We ran SevenNet-l3i5 (machine-learned potential) on MnCuPt₆ (space group I4/mmm, no. 139) and found that its volume of the conventional unit cell is 240.7 Å³ and its number of atoms in the cell is 16.
When Tc2OsRh2 (space group R3m) is calculated with r2SCAN meta-GGA, the unit cell volume (hexagonal axes) is 209.1 Å³ and the number of atoms in the cell is 15.
When ordered Hf₀.₅Ti₀.₅Nb₂O₄N₂ (space group P2₁, no. 4) is calculated with HSE06 hybrid DFT, the unit-cell volume is 380.2 Å³, the number of atoms in the cell is 36 and the volume per atom is 10.56 Å³.
We ran DFT (PBEsol) on niggliite (PtSn) and found that its conventional cell volume (4 atoms) is 80.12 Å³.
When NiMg (space group Pm3̄m, no. 221) is calculated with DFT (PBEsol), the unit cell volume (Z = 1) is 27.24 Å³.
When Ni5Ir2GaSi2 (space group P4/mbm) is calculated with r2SCAN meta-GGA, the unit cell volume is 237.4 Å³ and the number of formula units Z is 2.
When BeCd₂Hg₂S₅ (space group P1, no. 1) is calculated with SevenNet-0 (machine-learned potential), the volume of the unit cell is 235.5 Å³ and the number of formula units Z is 1.
When PbMgSn2Te4 (space group Cmmm) is calculated with r2SCAN meta-GGA, the volume of the unit cell is 503.1 Å³, the number of formula units Z is 2 and the volume per atom is 31.44 Å³.
We ran PET-OMat-S (machine-learned potential) on HfZr₂SnO₈ (space group Amm2, no. 38) and found that its unit-cell volume (24 atoms) is 279.1 Å³.
When Hf₂NbMo₂C₄H (space group C2/m, no. 12) is calculated with DFT (PBEsol), the unit-cell volume is 218.2 Å³ and the number of formula units Z is 2.
We ran DFT-LDA on PbZrO₃ (lead zirconate) (space group P4mm, no. 99) and found that its unit cell volume (5 atoms) is 70.08 Å³ and its volume per atom is 14.02 Å³.
When Y₃AlN₄ (space group R3m, no. 160) is calculated with r2SCAN meta-GGA, the unit cell volume (hexagonal axes) is 391.5 Å³ and the number of atoms in the cell is 24.